Computed values

GGA-PBEsol predicts that monoclinic Al$_{4}$PSb$_{3}$ (Cm, No. 8) has a unit-cell volume of 431.5 Å³, a number of formula units Z of 2 and a volume per atom of 26.97 Å³. r²SCAN predicts that Au3NbSe3Te (R3m) has a unit-cell volume (hexagonal axes, Z = 3) of 684.5 Å³. GGA-PBEsol gives tetragonal InSn$_{2}$Te$_{4}$ (I-42d, No. 122) a unit-cell volume (Z = 4) of 930.1 Å³ and a volume per atom of 33.22 Å³. MACE-MPA-0 (machine-learned potential) predicts that rhombohedral RbScS$_{2}$ (R3m, No. 160) has a unit-cell volume (hexagonal axes) of 298.2 Å³ and a number of atoms in the cell of 12. r²SCAN gives cubic MgGa$_{3}$ (Pm-3m, No. 221) a unit-cell volume of 71.35 Å³ and a number of atoms in the cell of 4. r²SCAN predicts that Mg2Cd3HgTe6 (P3m1) has a unit-cell volume of 417.5 Å³, a number of formula units Z of 1 and a volume per atom of 34.79 Å³. r²SCAN predicts that tetragonal Mn$_{6}$GeSi (P4/mmm, No. 123) has a unit-cell volume of 106.0 Å³ and a number of atoms in the cell of 8. HSE predicts that triclinic ZnSc$_{2}$SSe$_{3}$ (P1, No. 1) has a unit-cell volume of 193.8 Å³ and a number of formula units Z of 1.